Simulation summary

| Crystal | Symmetry | Case | Method | Result |
|---|---|---|---|---|
| monoclinic CuAs$_2$O$_6$ | No. 12 | at 600 K | DFT-r2SCAN | median velocity of phonons carrying heat along the worst-conducting direction 2.2 km/s; τ$_{median}$ of heat carriers along the axis of smallest κ 5.5 ps |
| monoclinic Al$_2$SeS$_2$ | No. 12 | at 300 K | r2SCAN+rVV10 | v$_{median}$ of heat carriers along the axis of largest κ 2.5 km/s; median lifetime of phonons carrying heat along the best-conducting direction 4.0 ps |
| tetragonal CeOCl | No. 129 | at 300 K | r2SCAN+U | median velocity of phonons carrying heat along the worst-conducting direction 1.6 km/s; τ$_{median}$ of heat carriers along the axis of smallest κ 9.6 ps |
| tetragonal Cu$_2$MoSe$_4$ | No. 121 | at 600 K | r2SCAN+rVV10 | v$_{median}$ of heat carriers along the axis of largest κ 1.6 km/s; median lifetime of phonons carrying heat along the best-conducting direction 8.7 ps |
| rhombohedral NaErSe$_2$ | No. 166 | at 600 K | DFT-r2SCAN | v$_{median}$ of heat carriers along the axis of largest κ 1.4 km/s; median lifetime of phonons carrying heat along the best-conducting direction 4.8 ps |
| monoclinic Ta$_2$PdSe$_2$S$_4$ | No. 12 | at 300 K | r2SCAN+rVV10 | median velocity of phonons carrying heat along the worst-conducting direction 1.1 km/s; τ$_{median}$ of heat carriers along the axis of smallest κ 81 ps |
| monoclinic TlBS$_3$ | No. 14 | at 300 K | DFT-r2SCAN | v$_{median}$ of heat carriers along the axis of largest κ 1.7 km/s; median lifetime of phonons carrying heat along the best-conducting direction 1.3 ps |
| orthorhombic Cs$_2$LiLa(BO$_3$)$_2$ | No. 57 | at 300 K | DFT-r2SCAN | median v$_g$ (heat carriers) 1.7 km/s |